First-principles data

Ir2HfSc in Immm by PBEsol → conventional cell volume (8 atoms) 133.1 Å³
GaPt5P in P4/mmm by r2SCAN → conventional cell volume 105.5 Å³, number of atoms in the cell 7
PtFeZr2SbAs in Cc by MACE-MPA-0 (machine-learned potential) → volume of the unit cell (24 atoms) 459.3 Å³
Al2GaTe3 in C2/m by MACE-MPA-0+D3(BJ) (machine-learned potential) → cell volume (24 atoms) 735.0 Å³
Fe2MoB4 in Immm by PBEsol → unit cell volume (Z = 2) 113.9 Å³
CuSr2O4 in I4/mmm by AM05 → unit-cell volume 181.5 Å³, number of formula units Z 2
BaAgInGa2 in Imm2 by vdW-DF-cx → volume of the conventional unit cell (Z = 2) 244.9 Å³
WNpRbO6 in Imma by r2SCAN → unit cell volume 620.3 Å³, number of atoms in the cell 36
HgCd2Se3 in P3m1 by Stillinger-Weber (force field) → cell volume V 167.0 Å³, number of formula units Z 1
Pd5Y2Si2 in P4/mmm by r2SCAN → unit-cell volume 153.5 Å³, number of atoms in the cell 9
TlCu3Se2 in C2/m by PBEsol → unit cell volume 451.0 Å³, number of formula units Z 4
filled skutterudite Fe4LaSb12 by AM05 → cell volume (Z = 2) 738.1 Å³
WCrO6 in P4mm by LDA+U (remark: doubtful: it relaxed to a cell whose proportions differ from the given one's by over 8%) → cell volume V (8 atoms) 101.9 Å³
AlNiPt2Co2 in P4mm by OFR2 → unit-cell volume (Z = 1) 74.47 Å³, volume per atom 12.41 Å³
TiAgIn in F-43m by HISS → unit cell volume 247.0 Å³, number of atoms in the cell 12
Mn3BaAs3 in P6_3/m by PET-OMat-S (machine-learned potential) → volume of the conventional unit cell (14 atoms) 281.4 Å³, volume per atom 20.10 Å³